First-principles data

Formula; Symmetry; Theory; Result
PdRh2Sc4; No. 166; r²SCAN; "interband ε2 (0.5 eV) 32; interband ε2 (0.75 eV) 29; interband ε2 (1 eV) 34; interband ε2 (1.25 eV) 29; interband ε2 (1.5 eV) 24; interband ε2 (2 eV) 15"
Cu2Ba2As3; No. 63; r2SCAN+rVV10; "interband ε2 (0.5 eV) 23; interband ε2 (0.75 eV) 12; interband ε2 (1 eV) 9.5; interband ε2 (1.25 eV) 6.7; interband ε2 (1.5 eV) 6.7; interband ε2 (2 eV) 9.2"
CoTaAs; No. 189; r²SCAN; "interband ε2 (3 eV) 15; interband ε2 (5 eV) 11"
Ru2La3; No. 167; r²SCAN; "interband ε2 (3 eV) 19; interband ε2 (5 eV) 7.1"
RuMn; No. 221; r²SCAN; "interband ε2 (0.5 eV) 36; interband ε2 (0.75 eV) 24; interband ε2 (1 eV) 28; interband ε2 (1.25 eV) 38; interband ε2 (1.5 eV) 36; interband ε2 (2 eV) 25"
CuFe4Zr; No. 216; r²SCAN; "interband ε2 (3 eV) 14; interband ε2 (5 eV) 8.3"
ZnAu2Sc3; No. 164; r²SCAN; "interband ε2 (3 eV) 9.0; interband ε2 (5 eV) 7.3"
Zn4Pd8Sr; No. 139; r²SCAN; "interband ε2 (3 eV) 11; interband ε2 (5 eV) 4.4"
Y2CuSn4; Amm2; r²SCAN; "interband ε2 (0.5 eV) 67; interband ε2 (0.75 eV) 39; interband ε2 (1 eV) 37; interband ε2 (1.25 eV) 30; interband ε2 (1.5 eV) 27; interband ε2 (2 eV) 23"
Ag3RhMg4; No. 123; r²SCAN; "interband ε2 (3 eV) 6.4; interband ε2 (5 eV) 3.1"
Gd2FeCoSi2; P-4m2; r²SCAN; "interband ε2 (3 eV) 10; interband ε2 (5 eV) 8.4"
Zr3Co2Rh; P4/mmm; r²SCAN; "interband ε2 (3 eV) 17; interband ε2 (5 eV) 13"
Ni2LaGe3; No. 139; r²SCAN; "interband ε2 (0.5 eV) 67; interband ε2 (0.75 eV) 49; interband ε2 (1 eV) 31; interband ε2 (1.25 eV) 22; interband ε2 (1.5 eV) 19; interband ε2 (2 eV) 13"
PtTiSr; No. 129; r²SCAN; "interband ε2 (0.5 eV) 23; interband ε2 (0.75 eV) 16; interband ε2 (1 eV) 7.7; interband ε2 (1.25 eV) 9.9; interband ε2 (1.5 eV) 18; interband ε2 (2 eV) 14"
RuWV2; No. 123; r²SCAN; "interband ε2 (0.5 eV) 118; interband ε2 (0.75 eV) 122; interband ε2 (1 eV) 52; interband ε2 (1.25 eV) 39; interband ε2 (1.5 eV) 34; interband ε2 (2 eV) 32"
PtRh4; No. 71; r²SCAN; "interband ε2 (0.5 eV) 110; interband ε2 (0.75 eV) 69; interband ε2 (1 eV) 59; interband ε2 (1.25 eV) 49; interband ε2 (1.5 eV) 42; interband ε2 (2 eV) 27"
Sc5YP6; No. 12; r²SCAN; "interband ε2 (0.5 eV) 2.0; interband ε2 (0.75 eV) 0.38; interband ε2 (1 eV) 4.4; interband ε2 (1.25 eV) 16; interband ε2 (1.5 eV) 15; interband ε2 (2 eV) 13"
Sn2AsP; Amm2; r²SCAN; "interband ε2 (0.5 eV) 2.2; interband ε2 (0.75 eV) 1.2; interband ε2 (1 eV) 1.0; interband ε2 (1.25 eV) 1.3; interband ε2 (1.5 eV) 4.2; interband ε2 (2 eV) 24"
Al4GaY5; No. 123; r²SCAN; "interband ε2 (0.5 eV) 8.2; interband ε2 (0.75 eV) 9.2; interband ε2 (1 eV) 16; interband ε2 (1.25 eV) 31; interband ε2 (1.5 eV) 42; interband ε2 (2 eV) 31"
PdGd; No. 63; r²SCAN; "interband ε2 (3 eV) 9.6; interband ε2 (5 eV) 7.1"
PdMg3Y3Si2; No. 189; r²SCAN; "interband ε2 (0.5 eV) 23; interband ε2 (0.75 eV) 30; interband ε2 (1 eV) 30; interband ε2 (1.25 eV) 19; interband ε2 (1.5 eV) 19; interband ε2 (2 eV) 20"
Fe4TaMg; No. 216; r²SCAN; "interband ε2 (3 eV) 18; interband ε2 (5 eV) 8.8"
Mn5Si; No. 65; r²SCAN; "interband ε2 (3 eV) 15; interband ε2 (5 eV) 9.4"
Ag5In; C2/m; r²SCAN; "interband ε2 (3 eV) 5.6; interband ε2 (5 eV) 3.2"